crystal & symmetry & method & result & lab value \\
\hline
CdTe & #181 & r2SCAN+rVV10 & me* 0.08 mₑ & CdTe (zincblende, F-43m): electron mass 0.1 m_e \\
Fe2LiNaSi4O12 & #5 & r2SCAN+U & magnetic moment 0.00 μ_B/atom & - \\